Computed values

## InBiSe2 in R-3m, (0001) surface
r2SCAN meta-GGA results
surface ionization energy: 4.53 eV

## MnKS2 in I-42d, (110) surface
r2SCAN meta-GGA results
surface ionization energy: 4.50 eV

## Ba2TmInSe5 in Cmc21, (010) surface, ending in Se over InSe, from the bulk band edges
r2SCAN+rVV10 results
remark: 4f levels left out
surface ionization energy: 6.00 eV

## Pt2PdF9 in C2, (11-2) surface, PtF2 termination above F, from the bulk band edges
HSE06 hybrid DFT results
surface ionization energy: 8.78 eV

## YAsTe in Pnma, (102) surface, ending in half a plane of As over Te, from the bulk band edges
HSE06 hybrid DFT results
surface ionization energy: 5.54 eV

## HfZrSSe3 in Cm, sheet, 3 layers
mBEEF results
remark: doubtful
surface ionization energy: 6.29 eV

## Cu2BaGeS4 in P3_121, (10-12) surface, CuS2 termination above Ge, from the bulk band edges
r2SCAN meta-GGA results
surface ionization energy: 4.87 eV

## In2Ga2N3As in R3m, (11-20) surface, 8.9 Å film
HSE06 hybrid DFT results
remark: doubtful: this k-mesh is coarse for a metal
surface ionization energy: 4.98 eV

## Tl2Se5, (010) thin film, about 12 Å thick, with Te for the outermost Se
r2SCAN meta-GGA results
ionization energy: 4.61 eV

## rubidium vanadyl phosphate in P2_12_12_1, (100) surface, O termination above 2 O, from the bulk band edges
r2SCAN+U results
surface ionization energy: 5.91 eV

## MgH4C4O6 in C2/c, (11-1) surface, MgH termination above 2 O, from the bulk band edges
r2SCAN meta-GGA results
surface ionization energy: 6.87 eV

## cubic magnesium silicide, (110) surface, half a layer of Mg2Si termination above Mg2Si, from the bulk band edges
r2SCAN meta-GGA results
surface ionization energy: 3.81 eV

## GaSr6N5 in P6_3/mcm, (0001) surface, half a layer of Sr termination above GaN3, from the bulk band edges
HSE06 hybrid DFT results
remark: The ionisation energy lies outside the usual range, so it may be wrong
surface ionization energy: 1.55 eV

## GaBiSr2O6 in I4/m, (001) surface, Sr2O2 termination above BiGaO4, from the bulk band edges
r2SCAN meta-GGA results
surface ionization energy: 4.26 eV

## Mo3Se4S2 in P3m1, (0001) surface, ending in S over Mo, S and Se, from the bulk band edges
r2SCAN+rVV10 results
surface ionization energy: 5.43 eV

## ν-samarium borate, (100) surface, 2 O termination above Sm, from the bulk band edges
r2SCAN meta-GGA results
remark: 4f levels left out
surface ionization energy: 5.96 eV